DFT results

Ce2O6Po [P-3m1] by DFT-r2SCAN → electron band mass 15.00 m_0
BaBiAgSSe2 [Cmcm] by DFT-PBEsol → electron band mass 0.29 m_0
Cl12PtSc7 [R-3] by DFT-r2SCAN → electron band mass 4.70 m_0
GaSb [R-3m] by r2SCAN+rVV10 → electron band mass 0.17 m_0; vs measured: GaSb (cubic, F-43m): electron mass 0.041 m_e
AlHgInTe4 [I-4] by mTASK (remark: doubtful) → electron band mass 0.19 m_0
GaTaO4 (gallium orthotantalate) [I41md] by r2SCAN+D3(BJ) → electron band mass 0.91 m_0
C2H4N2O2 [P21/c] by HSE06+D3 → electron band mass 1.26 m_0
Cl7OsTl3 [Cm] by r2SCAN+rVV10 → electron band mass 4.20 m_0